Computed values

* AlGa6N2As5 (space group Cm): GFN1-xTB (tight binding) unit cell volume 559.6 Å³, number of atoms in the cell 28, volume per atom 19.98 Å³
* NiPt2CoGe4 (space group Pm): GGA-PBEsol unit cell volume (Z = 1) 116.1 Å³